First-principles data

Calculations on xenon tetrafluoride (XeF4) in P21/c, no. 14 with r2SCAN+rVV10 yield an elastic shear modulus of 8.5 GPa, a Young's modulus of 22.0 GPa, a lateral contraction ratio ν of 0.30, a theoretical density of 4.40 g/cm3, an inverse volume compressibility of 17.8 GPa and an elastic anisotropy index Aᵁ of 3.2. Experiment gives XeF4 (P21/c) a density of 4.04 g/cm³ (monoclinic, X-ray diffraction). With r²SCAN, we obtain for Ir2MgSc8 in C2/m, no. 12 an elastic shear modulus of 30.8 GPa, a Young's modulus of 79.8 GPa, a lateral contraction ratio ν of 0.29, a theoretical density of 5.24 g/cm3, an inverse volume compressibility of 63.5 GPa and an elastic anisotropy index Aᵁ of 0.51. With r²SCAN, we obtain for Ge2LuMn2 in I4/mmm, no. 139 an elastic shear modulus of 52.8 GPa, a Young's modulus of 131 GPa, a lateral contraction ratio ν of 0.24, a theoretical density of 8.28 g/cm3, an inverse volume compressibility of 81.3 GPa and an elastic anisotropy index Aᵁ of 0.19. With r²SCAN, we obtain for As16S16ScTa24 in Pm, no. 6 an elastic shear modulus of 70 GPa and a Young's modulus of 173 GPa.